First-principles data

- BaAgGa (P2_13): r2SCAN stiffness matrix element C11 54.2 GPa, stiffness matrix element C12 36.3 GPa, stiffness matrix element C44 17.7 GPa